First-principles data

With PET-OMat-S (machine-learned potential), we obtain for GaAl2In3N6 in P31m, #157 a unit cell volume (Z = 1) of 161.6 Å³.
With r²SCAN+rVV10, we obtain for LiLuS2 in I41/amd a volume of the unit cell (Z = 4) of 306.2 Å³.